Computed values

Task: estimate the MACE-MPA-0 (machine-learned potential) result for ScPdGa (P-6m2).
Answer: conventional cell volume 53.00 Å³ and number of atoms in the cell 3

Task: estimate the r2SCAN+rVV10 result for Rb6Si10O23 (Amm2).
Answer: volume of the unit cell 1200 Å³ and number of atoms in the cell 78

Task: estimate the PET-OMat-S (machine-learned potential) result for MgCdZn$_2$SeS$_3$ (#8).
Answer: cell volume V (16 atoms) 371.6 Å³ and volume per atom 23.23 Å³

Q: What does r2SCAN+rVV10 give for SrAgCuGeS$_4$ (#82)?
A: The unit cell volume is 335.2 Å³ and the number of formula units Z is 2.

Task: estimate the PBE+U result for wurtzite ZnO.
Answer: unit cell volume (4 atoms) 49.57 Å³

Task: estimate the HSE06 hybrid DFT result for Sc$_3$AgRh$_2$Ge$_3$ (#38).
Answer: unit cell volume (18 atoms) 306.1 Å³

Q: What does PET-OMat-S (machine-learned potential) give for Ba$_2$Ag$_2$PAs (#38)?
A: The unit cell volume is 331.5 Å³ and the number of atoms in the cell is 12.

Task: estimate the r2SCAN meta-GGA result for NiAlPb (#216).
Answer: cell volume (Z = 4) 221.0 Å³

Q: What does PET-OMat-S (machine-learned potential) give for InGa$_2$Al$_3$As$_6$ (#156)?
A: The unit-cell volume is 295.0 Å³ and the number of atoms in the cell is 12.

Q: What does r2SCAN meta-GGA give for YAg$_3$PdO$_4$ (#146)?
A: The unit cell volume (hexagonal axes, Z = 9) is 1268 Å³.

Task: estimate the MS1 result for ScZrIn (#194).
Answer: cell volume V (6 atoms) 135.6 Å³

Task: estimate the PET-OMat-S (machine-learned potential) result for HfTiSi$_2$ (#166).
Answer: unit cell volume (hexagonal axes) 213.8 Å³, number of formula units Z 3 and volume per atom 17.82 Å³

Task: estimate the r2SCAN meta-GGA result for Hf$_5$Mn$_4$Ga (#123).
Answer: unit cell volume (10 atoms) 168.1 Å³

Task: estimate the rev-vdW-DF2 result for In$_3$Ga$_5$Se$_5$S$_3$ (#156).
Answer: cell volume 407.7 Å³ and number of formula units Z 1

Task: estimate the DFT (PBE) result for Cd2SSe (R3m).
Answer: unit cell volume (hexagonal axes) 332.1 Å³ and number of formula units Z 3

Task: estimate the PBE+D3(BJ) result for BiSbTe$_3$ (#160).
Answer: cell volume (hexagonal axes, 15 atoms) 488.3 Å³

Task: estimate the MACE-MPA-0 (machine-learned potential) result for BaSrTi$_2$O$_6$ (#25).
Answer: volume of the unit cell 128.5 Å³ and number of atoms in the cell 10

Q: What does r2SCAN meta-GGA give for CoAl3O6 (R3)?
A: The volume of the conventional unit cell (hexagonal axes, 30 atoms) is 255.0 Å³ and the volume per atom is 8.500 Å³.

Task: estimate the DFT (PBE) result for Sr$_2$ZnS$_3$ (#62).
Answer: unit cell volume 576.9 Å³ and number of atoms in the cell 24

Task: estimate the DFT (PBEsol) result for Ga$_2$B$_3$P$_5$ (#8).
Answer: cell volume (Z = 2) 290.6 Å³

Q: What does DFT (PBE) give for wurtzite MgS (P63mc)?
A: The volume of the conventional unit cell (4 atoms) is 92.19 Å³ and the volume per atom is 23.05 Å³.

Q: What does MACE-MPA-0 (machine-learned potential) give for Ge$_4$ZrNbTi$_2$O$_{16}$ (#23)?
A: The volume of the conventional unit cell is 584.3 Å³ and the number of atoms in the cell is 48.

Task: estimate the BLYP result for RuRhP (F-43m).
Answer: unit cell volume (Z = 4) 181.9 Å³

Q: What does DFT (PBEsol) give for Hf$_3$TaRh$_2$ (#123)?
A: The unit cell volume is 105.9 Å³, the number of formula units Z is 1 and the volume per atom is 17.65 Å³.

Task: estimate the r2SCAN meta-GGA result for CuGaSi2 (Cmmm).
Answer: cell volume 2752 Å³ and number of formula units Z 40

Task: estimate the r2SCAN+rVV10 result for VNi (Pm-3m).
Answer: unit cell volume (Z = 1) 24.51 Å³ and volume per atom 12.26 Å³

Q: What does DFT (PBEsol) give for MgZnSeTe (Cc)?
A: The cell volume is 435.4 Å³ and the number of formula units Z is 4.

Task: estimate the MACE-MPA-0 (machine-learned potential) result for Pb$_2$ZrNbO$_6$ (#123).
Answer: unit-cell volume (10 atoms) 143.8 Å³

Q: What does MACE-MPA-0+D3(BJ) (machine-learned potential) give for HfSnSi$_2$O$_8$ (#71)?
A: The volume of the unit cell is 241.3 Å³ and the number of formula units Z is 2.

Task: estimate the rigid-ion Morse (force field) result for alpha-quartz SiO2 (P3221).
Answer: unit cell volume 114.1 Å³ and number of atoms in the cell 9

Task: estimate the PET-OMat-S (machine-learned potential) result for MgGeN$_2$ (#166).
Answer: unit-cell volume (hexagonal axes, Z = 3) 116.5 Å³ and volume per atom 9.706 Å³

Q: What does PET-OMat-S (machine-learned potential) give for RbNaLi2Se2 (P4mm)?
A: The cell volume is 152.5 Å³ and the number of formula units Z is 1.